Calculated properties

formula, space group, theory, result
LaPdBi₂, #139, r2SCAN+rVV10, mean Bader charge (La) 1.50 e; mean Bader charge (Pd) -0.64 e; mean Bader charge (Bi) -0.43 e
PaIrPd₂, #123, r2SCAN meta-GGA, mean Bader charge (Pa) 1.76 e; mean Bader charge (Ir) -0.90 e; mean Bader charge (Pd) -0.43 e
V2Se, C2/m, r2SCAN meta-GGA, mean Bader charge (V) 0.54 e; mean Bader charge (Se) -1.09 e
Na2PSeS2, C2/m, r2SCAN meta-GGA, mean Bader charge (Na) 0.86 e; mean Bader charge (P) 1.06 e; mean Bader charge (Se) -0.71 e; mean Bader charge (S) -1.04 e
Rb3Y2HfS6, C2/m, r2SCAN+rVV10, mean Bader charge (Rb) 0.78 e; mean Bader charge (Y) 1.96 e; mean Bader charge (Hf) 2.18 e; mean Bader charge (S) -1.41 e
TlLa₂ScO₆, #14, r2SCAN meta-GGA, mean Bader charge (Tl) 1.57 e; mean Bader charge (La) 2.15 e; mean Bader charge (Sc) 2.08 e; mean Bader charge (O) -1.32 e
NaBiCr₂O₈, #119, r2SCAN meta-GGA, mean Bader charge (Na) 0.90 e; mean Bader charge (Bi) 2.20 e; mean Bader charge (Cr) 2.19 e; mean Bader charge (O) -0.94 e
Li₂S₂O₇, #62, r2SCAN meta-GGA, mean Bader charge (Li) 0.92 e; mean Bader charge (S) 4.01 e; mean Bader charge (O) -1.41 e
Ag₅Au₂Zn₅, #12, r2SCAN meta-GGA, mean Bader charge (Ag) -0.09 e; mean Bader charge (Au) -0.65 e; mean Bader charge (Zn) 0.35 e
Tl₃TaS₄, #217, r2SCAN+rVV10, mean Bader charge (Tl) 0.62 e; mean Bader charge (Ta) 2.04 e; mean Bader charge (S) -0.97 e
C₁₂H₁₀Cl₂N₂S₂, #14, r2SCAN+rVV10, mean Bader charge (C) 0.14 e; mean Bader charge (H) 0.06 e; mean Bader charge (N) -1.25 e; mean Bader charge (S) 0.32 e; mean Bader charge (Cl) -0.20 e
K₂CaI₄, #55, r2SCAN+rVV10, mean Bader charge (K) 0.83 e; mean Bader charge (Ca) 1.54 e; mean Bader charge (I) -0.80 e
Fr₅CuSb₂, #166, r2SCAN+rVV10, mean Bader charge (Fr) 0.64 e; mean Bader charge (Cu) -0.32 e; mean Bader charge (Sb) -1.45 e
Ca₂Pt₆Ge₃, #189, r2SCAN meta-GGA, mean Bader charge (Ca) 1.45 e; mean Bader charge (Pt) -0.69 e; mean Bader charge (Ge) 0.42 e
Ca2Pd9Bi, P4/mmm, r2SCAN meta-GGA, mean Bader charge (Ca) 1.33 e; mean Bader charge (Pd) -0.38 e; mean Bader charge (Bi) 0.75 e
Sr₂Ni(BO₃)₂, #12, r2SCAN+U, mean Bader charge (Sr) 1.64 e; mean Bader charge (Ni) 1.39 e; mean Bader charge (B) 2.39 e; mean Bader charge (O) -1.57 e